First-principles data

YGaO3 in C2/m by MACE-MPA-0 (machine-learned potential) → cell volume V (Z = 4) 260.0 Å³, volume per atom 13.00 Å³
RbAgF2 in Pa-3 by r2SCAN meta-GGA → cell volume V (Z = 4) 327.2 Å³